compound, symmetry, method, remark, net moment per formula unit [μB]
CaIr, R-3m, r²SCAN+rVV10, -, 0.89
delafossite CuCrO2, -, LAK, -, 3.0
Sm5Th3Sb8, R-3m, r²SCAN+rVV10, 4f moments left out, 0.00
UNbC2, R-3m, DFT (PBEsol), -, 0.00
EuNiGe, Pnma, DFT (r2SCAN), -, 7.0
scheelite-type AgReO4, -, DFT (PBE), -, 0.00
RbNa3Hg, P21/m, r²SCAN+rVV10, -, 0.00
Co2AsTe2, P63/mmc, r²SCAN+rVV10, -, 0.00
LaPt4B, P6/mmm, DFT (r2SCAN), -, 0.00
TiB3O6, C2/c, DFT (r2SCAN), -, 0.00
Ca3MoO6, Cmc21, DFT (r2SCAN), -, 0.00
chalcopyrite AgGaS2, -, r²SCANh, -, 0.00
GdReB2, Pnma, r²SCAN+rVV10, -, 6.98
BaSn3O4, P-62c, hybrid DFT (HSE06), -, 0.00
MnFePt3Ni3, Pmm2, vdW-DF, another spin order may be lower, 9.74
Cs2KCuF6 double perovskite, -, r²SCAN+rVV10, -, 0.00